Computed values

r2SCAN meta-GGA gives Sn₂Ti₄BN (P-3m1, no. 164) a Bader partial charge averaged over Ti sites of 1.42 e, a Bader partial charge averaged over Sn sites of -0.88 e, a Bader partial charge averaged over B sites of -1.96 e and a Bader partial charge averaged over N sites of -1.96 e.
r2SCAN meta-GGA predicts that Ir₆WV₃ (P2₁/m, no. 11) has a Bader partial charge averaged over V sites of 1.27 e, a Bader partial charge averaged over W sites of 0.85 e and a Bader partial charge averaged over Ir sites of -0.77 e.
r2SCAN meta-GGA gives LaY7O12 (C2/c) a Bader partial charge averaged over La sites of 2.10 e, a Bader partial charge averaged over Y sites of 2.21 e and a Bader partial charge averaged over O sites of -1.46 e.
r²SCAN+rVV10 gives Y₈Ge₃PTe₄ (R-3m, no. 166) a Bader partial charge averaged over Y sites of 1.74 e, a Bader partial charge averaged over Ge sites of -2.12 e, a Bader partial charge averaged over P sites of -1.98 e and a Bader partial charge averaged over Te sites of -1.41 e.
r2SCAN meta-GGA predicts that Hg₃OsSc₄ (P4/mmm, no. 123) has a Bader partial charge averaged over Sc sites of 1.55 e, a Bader partial charge averaged over Os sites of -1.97 e and a Bader partial charge averaged over Hg sites of -1.41 e.
r²SCAN+U gives NiP₂TeO₈ (P2₁/m, no. 11) a Bader partial charge averaged over Ni sites of 1.46 e, a Bader partial charge averaged over P sites of 3.87 e, a Bader partial charge averaged over Te sites of 2.57 e and a Bader partial charge averaged over O sites of -1.47 e.
r2SCAN meta-GGA predicts that PdP₃O₉ (Cc, no. 9) has a Bader partial charge averaged over Pd sites of 1.54 e, a Bader partial charge averaged over P sites of 3.89 e and a Bader partial charge averaged over O sites of -1.47 e.
r2SCAN meta-GGA predicts that InAgLa (P-6m2, no. 187) has a Bader partial charge averaged over La sites of 1.42 e, a Bader partial charge averaged over Ag sites of -0.79 e and a Bader partial charge averaged over In sites of -0.63 e.